{"compound": "SrMg3Zn", "space_group": "P21/m", "method": "r²SCAN", "energy above hull [meV/atom]": 44, "cohesive energy [eV/atom]": 1.77, "states at Fermi level [per eV per atom]": 0.49, "unenhanced Sommerfeld coefficient [mJ/(mol K²)]": 5.85, "density [g/cm³]": 2.90}